DFT results

Task: estimate the optB88-vdW result for Li2CdSnBr6 (R3).
Answer: cell volume V (hexagonal axes) 838.8 Å³ and number of formula units Z 3

Q: What does DFT-HSE06 give for In6S2OSe6 (Imm2)?
A: The cell volume V is 868.6 Å³, the number of formula units Z is 2 and the volume per atom is 28.95 Å³.

Q: What does DFT-PBEsol give for V2CGe (R3m)?
A: The cell volume V (hexagonal axes, Z = 3) is 137.8 Å³.

Q: What does DFT-r2SCAN give for Nb3As (P42/n)?
A: The cell volume V is 555.5 Å³ and the number of formula units Z is 8.

Q: What does PET-MAD-S 1.6 (machine-learned potential) give for AgSbTe2 (Amm2)?
A: The cell volume V (Z = 2) is 222.9 Å³ and the volume per atom is 27.86 Å³.

Task: estimate the DFT (LDA) result for InGaAl3Sb5 (R3m).
Answer: cell volume V (hexagonal axes, 30 atoms) 878.7 Å³

Q: What does DFT-PBE give for Ba2TiMoO6 (Fm-3m)?
A: The cell volume V (40 atoms) is 530.9 Å³ and the volume per atom is 13.27 Å³.

Task: estimate the DFT-PBEsol result for Ni2RhAl3 (P4/mmm).
Answer: cell volume V 73.38 Å³ and number of formula units Z 1

Q: What does DFT-r2SCAN give for TiNbRu6 (P4/mmm)?
A: The cell volume V is 114.0 Å³ and the number of formula units Z is 1.

Task: estimate the MACE-MPA-0 (machine-learned potential) result for Sc3RuGa3Ge2 (P-62m).
Answer: cell volume V 157.7 Å³ and number of atoms in the cell 9

Task: estimate the DFT-r2SCAN result for Nd8Al3N6 (P-3m1).
Answer: cell volume V (Z = 2) 650.8 Å³

Q: What does DFT-r2SCAN give for Cd3TeO6 (R3)?
A: The cell volume V (hexagonal axes, Z = 3) is 387.6 Å³ and the volume per atom is 12.92 Å³.

Q: What does r2SCAN+rVV10 give for Cs2Sc4O7 (Cmc21)?
A: The cell volume V (52 atoms) is 797.2 Å³ and the volume per atom is 15.33 Å³.

Q: What does DFT-PBEsol give for NaCl-type HgO?
A: The cell volume V is 112.9 Å³ and the number of atoms in the cell is 8.

Task: estimate the DFT-r2SCAN result for Fe5CoNi (R3m) (remark: doubtful).
Answer: cell volume V (hexagonal axes, Z = 3) 245.7 Å³

Task: estimate the r2SCAN+D3 result for IrTeI (F-43m).
Answer: cell volume V (Z = 16) 1410 Å³

Task: estimate the rVV10 result for Heusler Co2MnGa (Fm-3m).
Answer: cell volume V 188.8 Å³ and number of atoms in the cell 16

Q: What does DFT-PBEsol give for Ta3Pt4 (I4/mmm)?
A: The cell volume V is 227.1 Å³ and the number of atoms in the cell is 14.

Task: estimate the DFT-PBEsol result for Ti2TaNbB8 (Pmmm).
Answer: cell volume V 104.6 Å³ and number of atoms in the cell 12

Q: What does DFT-PBEsol give for FeNiB2 (P21/m)?
A: The cell volume V is 61.53 Å³, the number of atoms in the cell is 8 and the volume per atom is 7.692 Å³.

Q: What does vdW-DF2 give for L12 Pd3Cu?
A: The cell volume V (Z = 1) is 64.41 Å³.

Task: estimate the DFT-r2SCAN result for Hf4Os3Zn (Im-3m).
Answer: cell volume V (16 atoms) 275.8 Å³

Task: estimate the DFT-PBEsol result for hexagonal close-packed Ru.
Answer: cell volume V 26.60 Å³ and number of atoms in the cell 2

Task: estimate the r2SCAN+rVV10 result for La3Pb (Pm-3m).
Answer: cell volume V (Z = 1) 128.4 Å³